mBEEF run on NbRh3 (space group Pm-3m), (111) surface, 8.9 Å film finished: vacuum work function = 4.95 eV
r2SCAN run on YScO2 (space group R-3m), (0001) surface finished: vacuum work function = 3.69 eV
r2SCAN run on FePd5 (space group Cmmm), (100) slab finished: vacuum work function = 4.81 eV
r2SCAN run on Fe4HfSi2 (space group Pnnm), (211) slab finished: vacuum work function = 4.37 eV